First-principles data

ScHf2NbCo8 (R3m) | DFT-r2SCAN | average Bader volume of Sc: 10.1 Å³ | average Bader volume of Hf: 13.6 Å³ | average Bader volume of Nb: 14.9 Å³ | average Bader volume of Co: 13.6 Å³
pentlandite-type Co8RuS8 | DFT-r2SCAN | n(Co 3d) per atom summed over filled states: 7.9 | centroid of the occupied Co 3d PDOS (E_F = 0): -2.04 eV | n(Ru 4d) per atom summed over filled states: 7.1 | centroid of the occupied Ru 4d PDOS (E_F = 0): -2.61 eV | n(S 3p) per atom summed over filled states: 4.4 | centroid of the occupied S 3p PDOS (E_F = 0): -5.45 eV